Computed values

ScAlO6H6 (P21) was studied in r2SCAN+rVV10, where its magnetic moment equals 0.00 μB per formula unit.